First-principles data

compound; symmetry; case; method; result
MgHf2O5; Cmcm; (010) surface, 10.4 Å film; GGA-PBE; "mean nearest-neighbour distance 1.985 angstrom; slab thickness between the outermost nuclei 9.653 angstrom; minimum interatomic distance 1.878 angstrom"
cubic LaZn; Pm-3m, no. 221; on the lattice of YZn; GGA-PBEsol; "mean nearest-neighbour distance 3.048 angstrom; La-site bond length averaged over the 8 nearest neighbours 3.048 angstrom"
AuCuGe2; P-3m1; on the lattice of AuCuSn2; GGA-PBEsol; "mean nearest-neighbour distance 2.666 angstrom; Ge-site bond length averaged over the 6 nearest neighbours 2.773 angstrom"
trigonal RhRu; P3m1, no. 156; on the lattice of RhCu; GGA-PBEsol; "mean nearest-neighbour distance 2.577 angstrom; Ru-site bond length averaged over the 12 nearest neighbours 2.604 angstrom"
trigonal Ga₂Al₂N₃As; P3m1, no. 156; on the lattice of Ga2Al2N3P; GGA-PBE; "mean nearest-neighbour distance 1.991 angstrom; As-site bond length averaged over the 4 nearest neighbours 2.349 angstrom"
zinc-blende ZnS; F-43m; +2% biaxial strain in the (001) plane, other dimensions held; GGA-PBEsol; "mean nearest-neighbour distance 2.351 angstrom; minimum distance from Zn to its nearest neighbors 2.351 angstrom; longest Zn bond length in the first coordination shell 2.351 angstrom"
trigonal InAl₂N₃; P-3m1, no. 164; on the lattice of GaAl2N3; GGA-PBEsol; "mean nearest-neighbour distance 2.020 angstrom; In-site bond length averaged over the 6 nearest neighbours 2.184 angstrom"
AgRhO2; R-3m; on the lattice of NaRhO2; GGA-PBEsol; "mean nearest-neighbour distance 2.126 angstrom; Ag-site bond length averaged over the 6 nearest neighbours 2.410 angstrom"
HfSnS₄; -; sheet; GGA-PBEsol; "mean nearest-neighbour distance 2.540 angstrom; geometric thickness (center to center of the outermost atoms) 2.925 angstrom; unit-cell parameter a 3.612 angstrom; length of lattice vector b 6.342 angstrom; Hf-site bond length averaged over the 6 nearest neighbours 2.549 angstrom"
tetragonal HfZrC₂; P4/mmm, no. 123; on the lattice of HfTaC2; GGA-PBEsol; "mean nearest-neighbour distance 2.250 angstrom; Zr-site bond length averaged over the 6 nearest neighbours 2.257 angstrom"
KLaC2O6; Cm; (010) surface, 5.2 Å film; GGA-PBEsol; "mean nearest-neighbour distance 1.526 angstrom; slab thickness between the outermost nuclei 5.167 angstrom; minimum interatomic distance 1.253 angstrom"